First-principles data

Task: estimate the r2SCAN result for Lu₃Os₃Ga₈Sb (Pm3̄m).
Answer: conventional cell volume (15 atoms) 257.9 Å³ and volume per atom 17.19 Å³

Task: estimate the r2SCAN result for LaHfFe₂ (P3m1).
Answer: unit cell volume 339.5 Å³ and number of atoms in the cell 16

Task: estimate the r2SCAN result for V₃AsSe₃ (P6₃/m).
Answer: volume of the unit cell (Z = 2) 287.1 Å³

Q: What does PBEsol give for Sr₃IrC₃P₂N (Pm)?
A: The unit cell volume (20 atoms) is 410.5 Å³.

Q: What does r2SCAN give for HfGe2 (Cmcm)?
A: The conventional cell volume is 213.5 Å³, the number of formula units Z is 4 and the volume per atom is 17.79 Å³.

Task: estimate the PBE result for GdScO₃ (P3m1).
Answer: conventional cell volume 64.98 Å³ and number of atoms in the cell 5

Task: estimate the r2SCAN+D4 result for PrNi (Cmcm).
Answer: unit cell volume 176.2 Å³ and number of atoms in the cell 8

Task: estimate the PET-OMat-S (machine-learned potential) result for Hf2ZrW3N6 (P-62m).
Answer: unit-cell volume (Z = 1) 133.2 Å³

Task: estimate the BLYP result for Rh₁₀SnPb (C2/m).
Answer: cell volume 392.7 Å³, number of atoms in the cell 24 and volume per atom 16.36 Å³

Q: What does PET-OMat-S (machine-learned potential) give for Cu₂GeS₃ (Imm2)?
A: The volume of the conventional unit cell is 225.7 Å³ and the number of atoms in the cell is 12.

Task: estimate the r2SCAN result for Sc₃PtGa₂Al₃ (P6̄2m).
Answer: unit cell volume (9 atoms) 158.6 Å³

Q: What does PET-OMAD-S (machine-learned potential) give for Ba8Ir4AlGa3 (R3m)?
A: The cell volume V (hexagonal axes) is 1771 Å³ and the number of formula units Z is 3.

Task: estimate the PBEsol result for Ca₂YFe₃O₈ (P4/mmm) (remark: doubtful).
Answer: unit cell volume 155.6 Å³ and number of atoms in the cell 14

Task: estimate the PET-OMat-S (machine-learned potential) result for Ta₂NbGe₃ (P3̄m1).
Answer: volume of the conventional unit cell (Z = 1) 109.9 Å³

Q: What does PET-MAD-S 1.6 (machine-learned potential) give for BaCa₂I₄Br₂ (C2)?
A: The volume of the unit cell is 767.9 Å³ and the number of atoms in the cell is 18.

Task: estimate the r2SCAN+rVV10 result for diaspore (AlO(OH)) (Pnma).
Answer: volume of the conventional unit cell 116.8 Å³ and number of atoms in the cell 16

Q: What does r2SCAN give for La₂SiO₄Te (Pbcm)?
A: The volume of the conventional unit cell is 540.2 Å³, the number of atoms in the cell is 32 and the volume per atom is 16.88 Å³.

Q: What does PET-OMat-S (machine-learned potential) give for Cu₂CdSnSe₄ (Amm2)?
A: The conventional cell volume (Z = 2) is 408.7 Å³.

Q: What does r2SCAN give for Al₃AsSb₂ (I4̄m2)?
A: The unit-cell volume is 326.5 Å³ and the number of atoms in the cell is 12.

Task: estimate the r2SCAN result for CaBi₂O₆ (P3̄1m).
Answer: unit-cell volume (9 atoms) 132.7 Å³

Task: estimate the r2SCAN+rVV10 result for BiPtSe (P2₁3).
Answer: unit cell volume 271.8 Å³ and number of atoms in the cell 12

Q: What does PET-OMat-S (machine-learned potential) give for Zn2In2As2SeS (Pm)?
A: The unit-cell volume (16 atoms) is 416.6 Å³.

Q: What does PBE give for NaCl-type SrS?
A: The unit cell volume (8 atoms) is 223.0 Å³.

Task: estimate the LDA result for PtGeSi (F4̄3m).
Answer: unit cell volume 197.8 Å³, number of formula units Z 4 and volume per atom 16.48 Å³

Q: What does r2SCAN+rVV10 give for Rb₂TlCaBr₅ (P4/mmm)?
A: The unit-cell volume (Z = 1) is 355.5 Å³.

Q: What does rSCAN give for β-MoB (Cmcm)?
A: The unit cell volume is 82.53 Å³, the number of atoms in the cell is 8 and the volume per atom is 10.32 Å³.

Task: estimate the rVV10 result for C₈H₅ClN₄ (P1̄) (remark: doubtful: the cell isn't fully relaxed).
Answer: cell volume 395.7 Å³ and number of atoms in the cell 36

Task: estimate the PET-OMAD-S (machine-learned potential) result for Pt₇Al (Fm3̄m).
Answer: unit-cell volume (32 atoms) 473.5 Å³

Q: What does LAK give for BiPSe4 (Cmcm)?
A: The unit cell volume is 787.4 Å³ and the number of formula units Z is 4.

Q: What does PBE+D3 give for (C₃N₃Cl₃)(Cl₂)₃ (R3)?
A: The volume of the unit cell (hexagonal axes, Z = 3) is 1169 Å³.

Task: estimate the PET-OMat-S (machine-learned potential) result for NbW₂Mo₈ (C2/m).
Answer: cell volume 353.3 Å³, number of atoms in the cell 22 and volume per atom 16.06 Å³

Task: estimate the LDA result for bcc Ni.
Answer: cell volume 20.31 Å³ and number of atoms in the cell 2